DFT results

Q: What does PET-MAD-S 1.6 (machine-learned potential) give for Cs3Na2Br5 (I4/mmm)?
A: The cell volume is 814.1 Å³, the number of formula units Z is 2 and the volume per atom is 40.70 Å³.

Q: What does r2SCAN meta-GGA give for ordered Ca2Se0.5S2.5 (Cm)?
A: The cell volume is 460.7 Å³ and the number of atoms in the cell is 20.

Task: estimate the EAM (force field) result for CoNi (P-6m2).
Answer: cell volume (Z = 1) 22.10 Å³ and volume per atom 11.05 Å³

Q: What does PET-OMat-S+D3(BJ) (machine-learned potential) give for P4SO6 (P21/c)?
A: The cell volume is 710.2 Å³ and the number of atoms in the cell is 44.

Task: estimate the r2SCAN meta-GGA result for Hf2NiSi2 (Immm).
Answer: cell volume 154.1 Å³ and number of atoms in the cell 10

Task: estimate the r2SCAN meta-GGA result for AgAlO2 (P6/mmm).
Answer: cell volume 250.2 Å³ and number of atoms in the cell 16

Task: estimate the r2SCAN meta-GGA result for Cu2ZnMnS4 (I-42m).
Answer: cell volume 297.3 Å³, number of formula units Z 2 and volume per atom 18.58 Å³

Task: estimate the r2SCAN meta-GGA result for Cd2YPO6 (R-3).
Answer: cell volume (hexagonal axes, 30 atoms) 336.1 Å³ and volume per atom 11.20 Å³

Task: estimate the SevenNet-0 (machine-learned potential) result for HoAs2O4Cl (P4/mmm).
Answer: cell volume 120.0 Å³ and number of formula units Z 1

Task: estimate the r2SCAN meta-GGA result for Ba2CaB6O12 (R-3m).
Answer: cell volume (hexagonal axes, Z = 3) 696.8 Å³

Task: estimate the PET-OMat-S (machine-learned potential) result for bcc nickel.
Answer: cell volume 21.66 Å³ and number of atoms in the cell 2

Q: What does DFT (PBEsol) give for Bi3SbAsSe2 (P-1)?
A: The cell volume (14 atoms) is 413.8 Å³ and the volume per atom is 29.56 Å³.